Calculations on Sn2Ba3O7 in Cmmm, orthorhombic (ε_biax = -1% in the (001) plane) with GGA-PBEsol yield a lowest Γ-point phonon frequency excluding acoustic modes (imaginary reported as negative) of 16.46 cm-1, an orientationally averaged electronic relative permittivity εr,∞ of 4.587 and a directionally averaged long-wavelength refractive index of 2.142.
Calculations on NiPd5GeSi2 in Amm2 with GGA-PBEsol yield a lowest Γ-point phonon frequency excluding acoustic modes (imaginary reported as negative) of 58.19 cm-1, a λ of 0.282 and a mean free path of electrons at 300 K of 10.27 nm.
Calculations on TiBaAs2 in P63/mmc, hexagonal (+3.6% biaxial strain in (0001), no Poisson relaxation) with GGA-PBEsol yield a lowest Γ-point phonon frequency excluding acoustic modes (imaginary reported as negative) of 60.59 cm-1.
Calculations on rhombohedral S (external pressure of 1 GPa) with HSE06+D3 yield a lowest Γ-point phonon frequency excluding acoustic modes (imaginary reported as negative) of 85.33 cm-1.
With HSE06, we obtain for CoMgSb in F-43m, cubic a lowest Γ-point phonon frequency excluding acoustic modes (imaginary reported as negative) of 193.0 cm-1.
Calculations on La3YSc4Sb4 in I4mm (+1.8% shear strain between [001] and [100]) with r²SCAN yield a lowest Γ-point phonon frequency excluding acoustic modes (imaginary reported as negative) of 75.73 cm-1.
Calculations on Zr3SnSTe7 in P3m1, trigonal (ε_biax = -2.4% in the (0001) plane) with r²SCAN+rVV10 yield a lowest Γ-point phonon frequency excluding acoustic modes (imaginary reported as negative) of 13.67 cm-1.
With GGA-PBEsol, we obtain for AlNb in Cmcm, orthorhombic a lowest Γ-point phonon frequency excluding acoustic modes (imaginary reported as negative) of 118.5 cm-1.
With r²SCAN, we obtain for Al4GeO8 in C2/m, monoclinic (uniaxial strain ∥ [100]: -2%) a lowest Γ-point phonon frequency excluding acoustic modes (imaginary reported as negative) of 174.7 cm-1, an orientationally averaged electronic relative permittivity εr,∞ of 3.037 and a directionally averaged long-wavelength refractive index of 1.743.
Calculations on ZrCuSn in P63mc with LDA yield a lowest Γ-point phonon frequency excluding acoustic modes (imaginary reported as negative) of 95.26 cm-1.
With PET-OMAD-S (machine-learned potential), we obtain for In3Ni2 in P-3m1, trigonal (ε_biax = +1% in the (11-20) plane) a lowest Γ-point phonon frequency excluding acoustic modes (imaginary reported as negative) of 105.4 cm-1.
Calculations on SnBr2I2 in C2/c, monoclinic (external pressure of 4.5 GPa) with HSE06+D3(BJ) yield a lowest Γ-point phonon frequency excluding acoustic modes (imaginary reported as negative) of 34.02 cm-1.
Calculations on CaGeF6 in Fm-3m, cubic with PET-MAD-S 1.6+D3(BJ) (machine-learned potential) yield a lowest Γ-point phonon frequency excluding acoustic modes (imaginary reported as negative) of -46.08 cm-1.
Calculations on NbScP2 in R-3m, rhombohedral (same cell size and shape as ScZrP2) with HSE06 yield a lowest Γ-point phonon frequency excluding acoustic modes (imaginary reported as negative) of 132.9 cm-1.
With GGA-PBEsol, we obtain for orthorhombic tridymite (SiO2) in C2221, orthorhombic (ε_biax = +0.5% in the (001) plane) a lowest Γ-point phonon frequency excluding acoustic modes (imaginary reported as negative) of 42.55 cm-1.
Calculations on Cu2SiSe4 in I-42m with PET-OMat-S (machine-learned potential) yield a lowest Γ-point phonon frequency excluding acoustic modes (imaginary reported as negative) of 70.23 cm-1.
With SevenNet-l3i5 (machine-learned potential), we obtain for AgNiB2F8 in P-3m1, trigonal a lowest Γ-point phonon frequency excluding acoustic modes (imaginary reported as negative) of -26.30 cm-1.
With LDA, we obtain for CuPt-ordered GaP0.5As0.5 in R3m, rhombohedral (external pressure of 2 GPa) a lowest Γ-point phonon frequency excluding acoustic modes (imaginary reported as negative) of 67.07 cm-1.
Calculations on Ga4As2BiP in I-4 with r²SCAN yield a lowest Γ-point phonon frequency excluding acoustic modes (imaginary reported as negative) of 66.14 cm-1.
With PET-OMAD-S (machine-learned potential), we obtain for chalcopyrite TlAgSe2 a lowest Γ-point phonon frequency excluding acoustic modes (imaginary reported as negative) of 32.40 cm-1, an average κL at 300 K of 2.423 W/(m·K), a κL (⊥ c, 300 K) of 2.382 W/(m·K), a κL,c(300 K) of 2.506 W/(m·K) and an orientation-averaged phonon thermal conductivity at 300 K for isotopically pure material of 2.435 W/(m·K).
Calculations on Zr4CoSi4 in C2/m with PET-OMat-S (machine-learned potential) yield a lowest Γ-point phonon frequency excluding acoustic modes (imaginary reported as negative) of 131.1 cm-1.
With Stillinger-Weber (force field), we obtain for HgCd4SSe4 in R3m, rhombohedral (+1.6% biaxial strain in (0001), no Poisson relaxation) a lowest Γ-point phonon frequency excluding acoustic modes (imaginary reported as negative) of 36.51 cm-1.
With GGA-PBEsol, we obtain for Pt2NbZn in P4/mmm, tetragonal (same cell size and shape as MgNbPt2) a lowest Γ-point phonon frequency excluding acoustic modes (imaginary reported as negative) of 81.99 cm-1.
With r²SCAN+D3(BJ), we obtain for GaY2Lu2N5 in R-3m, rhombohedral a lowest Γ-point phonon frequency excluding acoustic modes (imaginary reported as negative) of 59.81 cm-1, an orientationally averaged electronic relative permittivity εr,∞ of 9.038 and a directionally averaged long-wavelength refractive index of 3.006.
With optB88-vdW, we obtain for CuPdPtHf in I-4m2, tetragonal a lowest Γ-point phonon frequency excluding acoustic modes (imaginary reported as negative) of 119.9 cm-1.
Calculations on CuK4RbSb2 in R-3m, rhombohedral with r²SCAN yield a lowest Γ-point phonon frequency excluding acoustic modes (imaginary reported as negative) of 38.77 cm-1.
Calculations on Cu2HfP2 in P-3m1 with HSE06 yield a lowest Γ-point phonon frequency excluding acoustic modes (imaginary reported as negative) of 105.3 cm-1.
Calculations on Al2Co3Nb in P4/mmm, tetragonal (external pressure of 20 GPa) with HSE06 yield a lowest Γ-point phonon frequency excluding acoustic modes (imaginary reported as negative) of 157.9 cm-1.
Calculations on In2Sc4AsTe in Cmmm, orthorhombic with PET-OMat-S (machine-learned potential) yield a lowest Γ-point phonon frequency excluding acoustic modes (imaginary reported as negative) of 49.81 cm-1.
With WC, we obtain for Tl2CsI3 in P-3m1, trigonal a lowest Γ-point phonon frequency excluding acoustic modes (imaginary reported as negative) of 30.08 cm-1.
With PET-MAD-S 1.6+D3(BJ) (machine-learned potential), we obtain for ordered Sn0.25Ge0.75S2 in C2/m, monoclinic a lowest Γ-point phonon frequency excluding acoustic modes (imaginary reported as negative) of 30.39 cm-1.
Calculations on LuNa3I6 in R3, rhombohedral with HSE06 yield a lowest Γ-point phonon frequency excluding acoustic modes (imaginary reported as negative) of 34.95 cm-1.